DFT results

Q: What does r²SCAN give for Rh5PtGa6 (space group No. 71)?
A: The energy above the convex hull is 39 meV/atom, the crystal binding energy relative to isolated atoms is 4.85 eV/atom, the electronic density of states at the Fermi level N(EF) is 0.29 per eV per atom, the γ_band is 8.0 mJ/(mol K²), the density ρ is 11.35 g/cc and the formation energy with SOC is -0.677 eV/atom.

Q: What does r2SCAN+rVV10 give for ZrNbTe3 (space group No. 12)?
A: The energy above the convex hull is 50 meV/atom, the crystal binding energy relative to isolated atoms is 4.84 eV/atom, the electronic density of states at the Fermi level N(EF) is 0.28 per eV per atom, the γ_band is 3.30 mJ/(mol K²), the density ρ is 7.58 g/cc and the formation energy with SOC is -0.781 eV/atom.

Task: estimate the r²SCAN result for Sr6Zn5Al (space group No. 65).
Answer: energy above the convex hull 54 meV/atom, crystal binding energy relative to isolated atoms 1.97 eV/atom, electronic density of states at the Fermi level N(EF) 0.67 per eV per atom, γ_band 19.1 mJ/(mol K²) and density ρ 4.10 g/cc

Task: estimate the r2SCAN+rVV10 result for Sr4BiP2 (space group I-42d).
Answer: energy above the convex hull 96 meV/atom, crystal binding energy relative to isolated atoms 3.64 eV/atom, electronic density of states at the Fermi level N(EF) 0.82 per eV per atom, γ_band 13.58 mJ/(mol K²), density ρ 4.77 g/cc and formation energy with SOC -1.161 eV/atom